Crystal & Symmetry & Functional & Remark & Result \\
\hline
GeIn$_{4}$SSb$_{2}$ & I-42m, #121 & GGA-PBEsol & - & volume of the conventional unit cell (16 atoms) 496.1 Å³ \\
cubic Si$_{2}$Sr & - & r²SCAN & - & volume of the conventional unit cell (Z = 4) 280.2 Å³ \\
SnWO5 & I4mm & r²SCAN & - & volume of the conventional unit cell (Z = 2) 258.9 Å³ \\
CrCu$_{3}$Se$_{3}$Te & R3m, #160 & HISS & - & volume of the conventional unit cell (hexagonal axes, Z = 3) 572.5 Å³ \\
stibnite-type BiSbSe$_{3}$ & - & r2SCAN+rVV10 & - & volume of the conventional unit cell 560.2 Å³; number of formula units Z 4 \\
MoS$_{2}$Te$_{2}$Zr & P3m1, #156 & r2SCAN+rVV10 & - & volume of the conventional unit cell 143.8 Å³; number of atoms in the cell 6 \\
CdI2-type CoI$_{2}$ & - & rev-vdW-DF2 & - & volume of the conventional unit cell (Z = 1) 81.21 Å³ \\
MgCdAs2O7 & C2 & GGA-PBEsol & - & volume of the conventional unit cell 566.2 Å³; number of atoms in the cell 44 \\
ScGa2Al3N6 & C2/m & r²SCAN & - & volume of the conventional unit cell 220.0 Å³; number of formula units Z 2 \\
Br$_{3}$Hg$_{2}$I & Pmm2, #25 & PET-OMAD-S+D3(BJ) (machine-learned potential) & - & volume of the conventional unit cell 190.9 Å³; number of formula units Z 1 \\
CuNb$_{3}$O$_{8}$ & P2$_{1}$/c, #14 & vdW-DF3-opt2 & - & volume of the conventional unit cell 555.4 Å³; number of atoms in the cell 48; volume per atom 11.57 Å³ \\
HfO$_{8}$Si$_{2}$Sn & P-1, #2 & GGA-PBE & - & volume of the conventional unit cell 122.0 Å³; number of atoms in the cell 12; volume per atom 10.17 Å³ \\
HfO$_{8}$RuW$_{2}$ & Cmm2, #35 & PET-OMAD-S (machine-learned potential) & - & volume of the conventional unit cell 272.3 Å³; number of atoms in the cell 24 \\
rock-salt CV & Fm-3m, #225 & GGA-PBEsol & - & volume of the conventional unit cell (8 atoms) 69.72 Å³ \\
MgZn & Pmma, #51 & GGA-PBE & - & volume of the conventional unit cell 71.96 Å³; number of atoms in the cell 4; volume per atom 17.99 Å³ \\
HfO$_{4}$Ti & I4$_{1}$/amd, #141 & PET-OMat-S (machine-learned potential) & - & volume of the conventional unit cell (24 atoms) 296.2 Å³ \\
MnAl & P4/mmm & HSEsol & doubtful & volume of the conventional unit cell (2 atoms) 28.95 Å³ \\
OSZn$_{2}$ & I-42d, #122 & r²SCAN & - & volume of the conventional unit cell 244.3 Å³; number of atoms in the cell 16; volume per atom 15.27 Å³ \\
Cl$_{3}$CrCs & Pm-3m, #221 & r2SCAN+rVV10 & - & volume of the conventional unit cell 125.2 Å³; number of formula units Z 1 \\
Ga$_{3}$Na$_{2}$Sb$_{3}$ & Pnma, #62 & r2SCAN+rVV10 & - & volume of the conventional unit cell 827.5 Å³; number of atoms in the cell 32 \\
Ta5NbC6 & C2/m & r²SCAN & - & volume of the conventional unit cell (24 atoms) 267.1 Å³ \\
NaScO2 & Fd-3m & r²SCAN & - & volume of the conventional unit cell 734.7 Å³; number of atoms in the cell 64 \\
OsSSb & P2$_{1}$/c, #14 & HSE & - & volume of the conventional unit cell 219.7 Å³; number of formula units Z 4 \\
AlB5N3P3 & Amm2 & r2SCAN+rVV10 & - & volume of the conventional unit cell 299.3 Å³; number of atoms in the cell 24 \\
FNZn$_{2}$ & R3m, #160 & GGA-PBEsol & - & volume of the conventional unit cell (hexagonal axes) 159.4 Å³; number of formula units Z 3; volume per atom 13.28 Å³ \\
GeNi & I4/mmm, #139 & LDA & - & volume of the conventional unit cell (8 atoms) 106.0 Å³ \\
Br$_{6}$Cs$_{2}$InSc & R-3, #148 & PET-MAD-S 1.6 (machine-learned potential) & - & volume of the conventional unit cell (hexagonal axes) 1139 Å³; number of formula units Z 3 \\
CuO$_{2}$Pt & Pmmm, #47 & r²SCAN & - & volume of the conventional unit cell (4 atoms) 47.56 Å³; volume per atom 11.89 Å³ \\
Cs$_{4}$Se$_{14}$Ta$_{7}$ & P-6, #174 & r²SCAN & - & volume of the conventional unit cell 1369 Å³; number of atoms in the cell 50 \\
LiNbOsSn & F-43m, #216 & r²SCAN & - & volume of the conventional unit cell 253.6 Å³; number of formula units Z 4; volume per atom 15.85 Å³ \\
Al$_{3}$GaPd$_{2}$Sc$_{3}$ & P-6, #174 & HSE & - & volume of the conventional unit cell (Z = 1) 159.8 Å³ \\
TiV2WO10 & P21 & r2SCAN+U & - & volume of the conventional unit cell 430.1 Å³; number of formula units Z 2; volume per atom 15.36 Å³ \\